Calculated properties

At the DFT-r2SCAN level, La2Pt4InAl3 (P-4m2) shows a K_0 of 120 GPa.